Simulation summary

r2SCAN+rVV10 gives a rhombohedral LiPb(11-20)/chalcopyrite AgAlTe2(110) junction a minimum atom–atom distance between film and substrate of 2.73 angstrom and an interfacial dipole shift of -0.72 eV. r2SCAN+rVV10 predicts that a rhombohedral PdCoO2(0001)/perovskite GdGaO3(001) junction has a minimum atom–atom distance between film and substrate of 1.98 angstrom and an interfacial dipole shift of -0.29 eV. r2SCAN+rVV10 predicts that a SiO2(101) [P4_32_12]/orthorhombic BaSiN2(010) junction has a minimum atom–atom distance between film and substrate of 1.67 angstrom. r2SCAN+rVV10 predicts that P-6m2 WC(10-10) on P-4m2 AlInAs2(001) [zincblende (100)], fit 3 has a minimum atom–atom distance between film and substrate of 2.44 angstrom and an interfacial dipole shift of 0.559 eV. r2SCAN+rVV10 gives R-3m PdCoO2(0001) on Cmcm Ta3N5(001) a minimum atom–atom distance between film and substrate of 2.02 angstrom and an interfacial dipole shift of 0.64 eV. r2SCAN+rVV10 predicts that a tetragonal AgLaOS(001)/monoclinic As2Te3(100) junction has a minimum atom–atom distance between film and substrate of 2.74 angstrom and an interfacial dipole shift of -0.11 eV. r2SCAN+rVV10 gives a cubic HfRu(100)/monoclinic Al2O3(100) junction a minimum atom–atom distance between film and substrate of 2.34 angstrom and an interfacial dipole shift of 1.86 eV. r2SCAN+rVV10 gives a rock-salt HoAs(100)/tetragonal Ba2ZnN2(001) junction a minimum atom–atom distance between film and substrate of 2.32 angstrom and an interfacial dipole shift of 3.34 eV. r2SCAN+rVV10 gives a cubic LaTe(100)/cubic BP(100) junction a minimum atom–atom distance between film and substrate of 2.85 angstrom. r2SCAN+rVV10 predicts that I4/m Ti4O5(100) on R-3m SmSI(0001) has a minimum atom–atom distance between film and substrate of 2.82 angstrom and an interfacial dipole shift of -0.74 eV. r2SCAN+rVV10 gives a cubic LaTe(100)/rhombohedral MgCO3(10-14) junction a minimum atom–atom distance between film and substrate of 2.74 angstrom and an interfacial dipole shift of 0.16 eV. r2SCAN+rVV10 predicts that Fm-3m Au(111) on C2/m As2Te3(100) has a minimum atom–atom distance between film and substrate of 2.68 angstrom and an interfacial dipole shift of 0.906 eV. r2SCAN+rVV10 predicts that an orthorhombic V3B4(001)/hexagonal InGaO3(11-20) junction has a minimum atom–atom distance between film and substrate of 1.86 angstrom and an interfacial dipole shift of 0.43 eV. r2SCAN+rVV10 gives a cubic NaCl(100)/orthorhombic SrBi2Ta2O9(100) junction a minimum atom–atom distance between film and substrate of 2.28 angstrom and an interfacial dipole shift of -1.37 eV. r2SCAN+rVV10 predicts that a C15 MgCu2(111)/trigonal CaMg2As2(0001) junction has a minimum atom–atom distance between film and substrate of 2.52 angstrom and an interfacial dipole shift of 1.64 eV. r2SCAN+rVV10 gives a fcc Au(111)/orthorhombic Sr2Sn(100) junction a minimum atom–atom distance between film and substrate of 2.58 angstrom and an interfacial dipole shift of 2.93 eV. r2SCAN+rVV10 gives Cmcm ZrGe2(021) on P4/nmm LaOF(100) a minimum atom–atom distance between film and substrate of 1.92 angstrom and an interfacial dipole shift of 2.06 eV. r2SCAN+rVV10 gives Cmcm HfTe5(021) on Cmc21 Ge2ON2(100) a minimum atom–atom distance between film and substrate of 2.05 angstrom and an interfacial dipole shift of -3.05 eV. r2SCAN+rVV10 gives a β′-TaRu(111)/rhombohedral Bi2Te3(0001) junction a minimum atom–atom distance between film and substrate of 2.83 angstrom. r2SCAN+rVV10 predicts that a CsCl-type NdHg(110)/trigonal CaCd2As2(0001) junction has a minimum atom–atom distance between film and substrate of 2.78 angstrom and an interfacial dipole shift of -0.480 eV. r2SCAN+rVV10 predicts that a hexagonal Ti3Se4(10-10)/cubic HfO2(110) junction has a minimum atom–atom distance between film and substrate of 1.99 angstrom and an interfacial dipole shift of 1.10 eV. r2SCAN+rVV10 gives a hexagonal V2AlC(0001)/TiO2(101) [I4_1/amd] junction a minimum atom–atom distance between film and substrate of 1.84 angstrom and an interfacial dipole shift of -0.209 eV. r2SCAN+rVV10 predicts that Pm-3m ErMg(100) on Pmc21 AlGaN2(100) [wurtzite (11-20)] has a minimum atom–atom distance between film and substrate of 2.13 angstrom and an interfacial dipole shift of -1.48 eV. r2SCAN+rVV10 predicts that a pyrite-type PdSb2(111)/hexagonal MoS2(0001) junction has a minimum atom–atom distance between film and substrate of 2.35 angstrom.